Simulation summary

formula	space group	case	theory	result	lab value
CuSc5Se4	I4/m	-	DFT (r2SCAN)	permittivity at 633 nm (ε1) -0.48; permittivity at 633 nm (ε2) 9.1	-
Cr₂VTe₆	C2/m	-	r2SCAN+rVV10	electrons per atom (filled shells, Cr 3d) 5.0; band centre from the Fermi level (filled shells, Cr 3d) -1.96 eV; electrons per atom (filled shells, V 3d) 3.8; band centre from the Fermi level (filled shells, V 3d) -1.81 eV; electrons per atom (filled shells, Te 5s) 1.8; band centre from the Fermi level (filled shells, Te 5s) -11.02 eV	-
Mg₂CdZn₂Se₅	Imm2	holes	r2SCAN with spin–orbit coupling	Seebeck coefficient at 900 K (doping 1e+18 per cm³) 642 μV/K; Seebeck coefficient at 900 K (doping 1e+19 per cm³) 444 μV/K; Seebeck coefficient at 900 K (doping 1e+20 per cm³) 252 μV/K; Seebeck coefficient at 900 K (doping 1e+21 per cm³) 110 μV/K	-
InAl3AsSb3	P3m1	on the lattice of GaAl3AsSb3	DFT (r2SCAN)	mean distance to the nearest neighbour 2.578 Å; mean distance from the In site to its 4 nearest neighbours 2.663 Å	-
TiPt₂S₃Se₃	P3m1	-3% (0001) biaxial strain	r2SCAN+D3(BJ)	volume 20 Å³ per atom	-
FeSi-type RuSi	P213	(111) surface, ending in Si over 3 Ru, from the bulk band edges	DFT (r2SCAN)	surface ionization energy 5.1 eV	-
Cu5MgO8	F-43m	-	DFT (r2SCAN)	theoretical band gap 0.3 eV	-
alpha-cristobalite germanium dioxide	P4₁2₁2	-	DFT (r2SCAN)	highest phonon frequency 963 cm-1; highest longitudinal phonon frequency at gamma 963 cm-1; mean phonon frequency 428 cm-1; Debye temperature of the mean phonon frequency 820 K; widest phonon gap 231 cm-1; zero point energy 79.5 meV/atom	GeO2 (tetragonal, P42/mnm): Debye temperature = 870 K
NdEr₃S₆	P2₁/m	-	DFT (r2SCAN)	electrons per atom (filled shells, Nd 5d) 1.8; electrons per atom (filled shells, Er 5d) 1.8; electrons per atom (filled shells, S 3p) 4.7; band centre from the valence band top (filled shells, S 3p) -2.22 eV	-
MgZr	Pmmn	-	DFT (r2SCAN)	nearest neighbours (Zr–Zr) 3.10 Å; nearest neighbours (Mg–Mg) 3.11 Å	-
CuAu₄Zn₇	P1̄	-	DFT (r2SCAN)	electrons per atom (filled shells, Cu 3d) 9.8; band centre from the Fermi level (filled shells, Cu 3d) -3.20 eV; electrons per atom (filled shells, Au 5d) 9.8; band centre from the Fermi level (filled shells, Au 5d) -5.27 eV; electrons per atom (filled shells, Zn 3d) 10; band centre from the Fermi level (filled shells, Zn 3d) -7.88 eV	-
Zr₃TiAu₄	P4mm	-	DFT (r2SCAN)	mean Bader charge (Zr) 1.07 e; mean Bader charge (Ti) 1.02 e; mean Bader charge (Au) -1.06 e	-
ScPt₆Ga	P4/mmm	-	DFT (r2SCAN)	mean Bader basin volume (Sc) 9.0 Å³; mean Bader basin volume (Pt) 17.2 Å³; mean Bader basin volume (Ga) 10.4 Å³	-
Y₂NiPt₃Si₄	P4̄m2	-	DFT (r2SCAN)	unscreened plasma energy of free electrons 4.81 eV; least unscreened plasma energy over polarisations 3.85 eV; lowest plasmon 18.09 eV; plasmonic quality −ε1/ε2 at 633 nm 0.14; sunlight absorbed by an opaque piece 43 %; daylight through a 10 nm film 39 %	-
Ta6IrSn	Pm-3	-	DFT (r2SCAN)	electrons per atom (filled shells, Ta 5d) 4.1; band centre from the Fermi level (filled shells, Ta 5d) -2.41 eV; electrons per atom (filled shells, Ir 5d) 7.7; band centre from the Fermi level (filled shells, Ir 5d) -3.57 eV; electrons per atom (filled shells, Sn 5s) 1.2; band centre from the Fermi level (filled shells, Sn 5s) -9.13 eV	-
Li2AgIn	F-43m	-	DFT (r2SCAN)	mean Bader charge (Li) 0.85 e; mean Bader charge (Ag) -1.10 e; mean Bader charge (In) -0.61 e	-
HfTiP	P6̄2m	(112̄0)-oriented surface, top layer 2 Hf, then Ti	DFT (r2SCAN)	work function 4.0 eV	-
K₂NiNp₃O₁₂	C2/m	-	r2SCAN shifted to the HSE06 gap	refractive index at 589 nm (along a) 2.12; refractive index at 589 nm (perpendicular to the ab plane) 2.14; refractive index at 589 nm (along b) 2.15	-
Sr₆SbAs₂I₃	C2/m	-	r2SCAN+rVV10	electrons per atom (filled shells, Sb 5s) 1.7; band centre from the valence band top (filled shells, Sb 5s) -7.49 eV; electrons per atom (filled shells, Sb 5p) 5.0; band centre from the valence band top (filled shells, Sb 5p) -0.49 eV; electrons per atom (filled shells, As 4s) 1.8; band centre from the valence band top (filled shells, As 4s) -8.81 eV	-
GaAlSb₂	I4̄2d	Pm substituting for Ga, growth conditions most conducive to defect formation	r2SCAN+rVV10 with HSE06 band edges	formation energy with Fermi level in mid gap 2.44 eV	-
La₂₁Mn₈Sn₇C₁₂	Fm3̄m	-	DFT (r2SCAN)	field gradient Vzz (Mn) 3.17 ×10²¹ V/m²; field gradient's asymmetry (Mn) 0.00; quadrupole coupling size (Mn) 25.3 MHz; highest NQR line (Mn) 7.59 MHz; field gradient Vzz (C) 1.27 ×10²¹ V/m²; field gradient's asymmetry (C) 0.01	-
Zr₃AlN	Cmcm	+1.6% (010) biaxial strain, out-of-plane dimension fixed	SevenNet-0 (machine-learned potential)	energy relative to the unstrained cell 7.715 meV/atom; mean in-plane stress, positive in tension 4.179 GPa	-
Sr₂AuAl₇	P4̄m2	-	DFT (r2SCAN)	interband ε2 (0.5 eV) 35; interband ε2 (0.75 eV) 39; interband ε2 (1 eV) 27; interband ε2 (1.25 eV) 26; interband ε2 (1.5 eV) 24; interband ε2 (2 eV) 29	-
CdAu₂SnSe₄	C2/c	-	DFT (r2SCAN)	density 7.20 g/cm³; energy above competing phases 87 meV/atom; cohesive energy 2.96 eV/atom	-